Simulation summary

Formula & Functional & Remark & Result \\
\hline
Ca(OH)2/In2Se3-oct heterobilayer & r²SCAN+rVV10 & unreliable, as it has next to no gap & binding energy 11.5 meV/Å²; spacing 2.41 Å \\
HfNBr on Mo0.5W0.5Se2 & r²SCAN+rVV10 & - & binding energy 15.5 meV/Å²; spacing 3.55 Å; interface dipole -0.0784 eV \\
MoSi2N4 on PbI2 & r²SCAN+rVV10 & - & binding energy 13.1 meV/Å²; spacing 3.52 Å; interface dipole -0.0519 eV \\
CaI2/Cu2WS4 heterobilayer & r²SCAN+rVV10 & - & binding energy 9.04 meV/Å²; spacing 3.50 Å; interface dipole -0.0772 eV \\
MoO3/ZrSSe heterobilayer & r²SCAN+rVV10 & unreliable, as it has next to no gap & binding energy 9.57 meV/Å² \\
HfNI/HfNCl heterobilayer & r²SCAN+rVV10 & - & binding energy 14.24 meV/Å²; spacing 3.594 Å; interface dipole 0.039 eV \\
YOI/TiNBr heterobilayer & r²SCAN+rVV10 & - & binding energy 10.4 meV/Å²; spacing 3.67 Å; interface dipole 0.00213 eV \\
BiTeCl/PtSe2 heterobilayer & r²SCAN+rVV10 & - & binding energy 11.0 meV/Å²; spacing 3.37 Å; interface dipole 0.00921 eV \\